Computed values

Compound  Symmetry  Theory  Result
TbPd2Sn  Fm-3m  r²SCAN  cell volume V (Z = 4) 309.0 Å³; volume per atom 19.31 Å³
AlCo2LaO5  P21/c  r²SCAN+U  unit cell volume (72 atoms) 843.8 Å³
OsSSb  P21/c  PET-OMAD-S (machine-learned potential)  unit-cell volume (12 atoms) 219.9 Å³
AgN2NaO4  C2/m  r²SCAN  unit-cell volume 222.6 Å³; number of formula units Z 2